| formula | symmetry | case | theory | remark | result |
|---|---|---|---|---|---|
| Li₆NI₃ | I4/m | - | r2SCAN | - | volume 21.6 Å³ per atom |
| FeScIn₂O₆ | R3 | temperature: 600 K | r2SCAN+U | - | cubic forces at classical thermal displacements percent of harmonic 22; four phonon percent of heat carrying phonons scattering 8; tunnelling percent of conductivity 11 |
| tetragonal Ba₃In₂O₆(001) with a TaN(10-10) [P-6m2] overlayer | - | - | r2SCAN+rVV10 | this method failed a lab check: work of separation | work of separation 1.10 J/m² |
| Cs₃NaMoWO₈ | P3m1 | (0001) biaxial strain, ε = +0.5% | r2SCAN+D3(BJ)-ATM | - | mean electronic relative permittivity 2.707; long-wavelength refractive index (mean over directions) 1.645; birefringence (extraordinary less ordinary index) 0.032 |